First-principles data

DFT-PBEsol predicts that Al3GaO12Y4 (space group P-1) has a harmonic mean of the directional hole effective masses of 1.103 m_e and an enthalpy of mixing ΔH_mix from the Pnma end members YGaO3 and YAlO3 of 4.578 meV atom⁻¹.

DFT-HSE06 gives Cd7SSe4Te2 (space group R-3m) a theoretical band-gap energy of 0.0 eV.

DFT-HSE06 predicts that alpha-gallium trifluoride has a unit-cell edge length a of 5.088 Å, a unit-cell parameter c of 13.08 Å, a density ρ of 4.303 g/cc, a nearest-neighbor distance averaged over all atoms of 1.892 Å and a minimum nearest-neighbour distance of 1.892 Å. As measured, it has a = 5, c = 12.97 Å (VF3 type) and a density of 4.47 g/cm³ (298 K).

DFT-r2SCAN predicts that C3Ti3V(110) (space group Cmcm) (TiC-terminated, with TiC beneath) has an electron work function of 3.7 eV.

r2SCAN+rVV10 predicts that C4H8ClNO2S (space group P2_1/c) has a ΔHf of -0.4 eV per atom.

DFT-r2SCAN gives LaNi2Ga5 (space group Immm) an unsigned quadrupole coupling constant (QCC) of Ni of 3.14 MHz and a highest pure quadrupole resonance frequency of nickel of 1.63 MHz.

DFT-HSE06 predicts that Pt2In (space group P63/mmc) (-2% biaxial strain in the (0001) plane) has a theoretical band-gap energy of 0.0 eV.

r2SCAN+U+rVV10 gives K2CrI4 (space group I4/mmm) a main component Vzz of the EFG tensor at K of -0.48 ×10²¹ V/m², an EFG asymmetry (K) of 0.00, an unsigned quadrupole coupling constant (QCC) of K of 0.704 MHz, a highest pure quadrupole resonance frequency of potassium of 0.352 MHz, a main component Vzz of the EFG tensor at Cr of 2.22 ×10²¹ V/m² and an EFG asymmetry (Cr) of 0.00.

DFT-r2SCAN predicts that Ni2RhSn (space group C2/m) has a plasma frequency of 4.10 eV, a Fermi-surface rms average of vF of 3.39 ×10⁵ m/s, a λ × ρ0 of 12.8 ×10⁻¹⁶ Ω m², a smallest intraband plasma frequency of 3.42 eV, a maximum Drude plasma frequency of 4.91 eV and an electrical resistivity times electron mean free path (ρ·λ) for transport along the best axis of 9.66 ×10⁻¹⁶ Ω m².

r2SCAN+D3(BJ) gives Pt2S2Se2SnTe2 (space group Cm) a mean atomic volume of 24 Å³/atom.

DFT-r2SCAN gives CoH4Mg2 (space group Cmcm) an effective mass of electrons along the crystallographic c axis of 0.42 m_e, an electron mass parallel to the b-axis of 1.3 m_e and an electron effective mass along [100] of 1.7 m_e.

DFT-PBEsol predicts that Sb3Y2Zr(100) (space group I4/mmm) (8.5 Å slab) has a surface energy γ of 1.1 J m-2.

DFT-r2SCAN predicts that RuSc2Y (space group Cmcm) has a mean atomic volume of 23 Å³/atom.

DFT-HSE06 predicts that As2CeCrO8 (space group P-3) has a maximum absolute local magnetic moment on Cr (atomic-sphere integration) of 2.44 μB and a maximum absolute local magnetic moment on Ce (atomic-sphere integration) of 0.97 μB.

DFT-HSE06 predicts that OPdSc3(100) (space group I4/mcm) (6.0 Å slab) has a theoretical band-gap energy of 0.0 eV.

HSE03 predicts that AuNb6Rh (space group Pm-3) has a bulk modulus of 210 GPa.

r2SCAN+rVV10 with HSE06 band edges predicts that Fe at the Ti position in FeOCl-type titanium nitride bromide (host decomposition products as atomic reservoirs) (remark: further charges may be stable) has a formation energy at the VBM for charge state +1 of 1.87 eV, a formation energy at the VBM for charge state 0 of 2.17 eV and a formation energy at the VBM for charge state -1 of 2.99 eV.

DFT-r2SCAN gives BaIrO5 (space group P-1) a bulk modulus of 63 GPa.

DFT-HSE06 gives In2Mg2S5 (space group P-3m1) a theoretical Eg (direct) of 2.16 eV.

DFT-HSE06 gives CuGaV2 (space group P2_1/m) a theoretical band-gap energy of 0.0 eV.

DFT-r2SCAN gives Mg5Si3 (space group P4/ncc) an average interband ε₂ between 800 and 2500 nm of 23.

r2SCAN+U gives Mn2O8V3 (space group Pca2_1) a maximum magnetic moment on an individual atom of 4.10 μB, a spontaneous magnetization of 1.05 T and an energy gain of the FM state over the most stable alternative spin configuration of 1 meV per magnetic atom.

DFT-r2SCAN predicts that GaMgTiZn (space group Pmmm) has a single-crystal elastic constant C44 of 69.6 GPa, a single-crystal elastic constant C55 of 77.0 GPa and a single-crystal elastic constant C66 of 88.9 GPa.

DFT-r2SCAN predicts that GeO6SrW (space group P312) has a B/G of 2.29, a vl of 5.37 km s⁻¹, a shear sound velocity of 2.82 km s⁻¹, a Debye-averaged speed of sound of 3.16 km s⁻¹, a ΘD of 396 K and a minimum lattice contribution to the thermal conductivity of 1.1 W/m·K.